DFT results

crystal	symmetry	theory	result
PdNi5	P-6m2	PBEsol	volume of the conventional unit cell 67.66 Å³; number of formula units Z 1; volume per atom 11.28 Å³
monoclinic TiCu2Se3	#12	PBEsol	volume of the conventional unit cell (Z = 4) 448.5 Å³
triclinic RuLaBa2O6	#2	r²SCAN	volume of the conventional unit cell (Z = 1) 156.8 Å³; volume per atom 15.68 Å³
rhombohedral La2H3	#166	r2SCAN+rVV10	volume of the conventional unit cell (hexagonal axes) 256.1 Å³; number of formula units Z 3
rhombohedral Ga5In2N7	#160	GFN1-xTB (tight binding)	volume of the conventional unit cell (hexagonal axes) 586.3 Å³; number of atoms in the cell 42; volume per atom 13.96 Å³
cubic Ir4ScGd	#216	PBEsol	volume of the conventional unit cell (Z = 4) 409.8 Å³
CaUIr2Ge6	P4mm	PBE	volume of the conventional unit cell 196.1 Å³; number of formula units Z 1; volume per atom 19.61 Å³
orthorhombic Na2S7	#60	HSE06	volume of the conventional unit cell (36 atoms) 991.8 Å³; volume per atom 27.55 Å³
tetragonal Ti2ScKO6	#121	MACE-MPA-0+D3(BJ) (machine-learned potential)	volume of the conventional unit cell (20 atoms) 219.6 Å³
tetragonal AlWTa2	#123	LDA	volume of the conventional unit cell 64.70 Å³; number of formula units Z 1
monoclinic Mo3NbAs4	#6	PBEsol	volume of the conventional unit cell 130.0 Å³; number of atoms in the cell 8
Fe3CoNi8	Pmmm	PET-OMat-S (machine-learned potential)	volume of the conventional unit cell (Z = 1) 132.0 Å³; volume per atom 11.00 Å³
monoclinic ordered PtGe0.25Si0.75	#6	PBE	volume of the conventional unit cell 126.1 Å³; number of atoms in the cell 8; volume per atom 15.76 Å³
monoclinic Ta2MnZn2O8	#15	r²SCAN	volume of the conventional unit cell (Z = 4) 596.4 Å³
orthorhombic Ga3BP3As	#38	rev-vdW-DF2	volume of the conventional unit cell 300.2 Å³; number of formula units Z 2; volume per atom 18.76 Å³
tetragonal Sn2Ir2LaCa	#99	PET-MAD-S 1.6 (machine-learned potential)	volume of the conventional unit cell (6 atoms) 143.8 Å³
orthorhombic Ni4Ti3Si4	#71	r²SCAN	volume of the conventional unit cell (Z = 2) 281.4 Å³
CsSmS2	R-3m	r2SCAN+rVV10	volume of the conventional unit cell (hexagonal axes, Z = 3) 359.2 Å³; volume per atom 29.93 Å³
monoclinic Fe3Li2SbO8	#8	HSE06	volume of the conventional unit cell (28 atoms) 297.9 Å³
monoclinic Ta2Ti3N6	#12	PBEsol	volume of the conventional unit cell (Z = 2) 225.7 Å³; volume per atom 10.26 Å³
rhombohedral IrBiS3	#148	r2SCAN+rVV10	volume of the conventional unit cell (hexagonal axes) 655.5 Å³; number of formula units Z 6; volume per atom 21.85 Å³
triclinic CuPbAsO4	#2	r2SCAN+U+rVV10	volume of the conventional unit cell (14 atoms) 205.5 Å³; volume per atom 14.68 Å³
orthorhombic Al2GaCuSi2O10	#29	r²SCAN	volume of the conventional unit cell 693.1 Å³; number of formula units Z 4; volume per atom 10.83 Å³
orthorhombic AlCoYSi	#63	PBEsol	volume of the conventional unit cell 267.4 Å³; number of atoms in the cell 16